DFT results

Mg5Ge2Bi2 [Cmce]; r²SCAN; DOS at the Fermi level 0.24 per eV per atom
Ni5Cu7 [Cmmm]; r²SCAN; DOS at the Fermi level 0.67 per eV per atom
ErFe4Al8 [I4/mmm]; r²SCAN; DOS at the Fermi level 0.46 per eV per atom
CuAg2Zn [Imm2, No. 44]; r²SCAN; DOS at the Fermi level 0.25 per eV per atom